amorphous GeSbTe (atomic ratio Ge:Sb:Te = 22:15:63) by a learned potential → ρ_mass 5.644 g/cm³, atomic number density 29.653 atoms/nm³, mean coordination number 2.974
trigonal TaHf3P4 (No. 156) by DFT (r2SCAN) → mass per unit volume 9.992 g/cm³, mean nearest-neighbor separation 2.553 Å, a-axis length 3.648 Å, lattice constant c 12.12 Å, average distance from the Ta site to its 6 nearest neighbors 2.551 Å
trigonal Th8SbAs3O4N4 (No. 156) by r2SCAN+rVV10 → mass per unit volume 9.55 g/cm³, cohesive energy 7.17 eV atom⁻¹
amorphous In23Zn21.2O55.8 by r2SCAN+rVV10 (remark: a learned potential made the glass) → dens. 6.39 g/cm³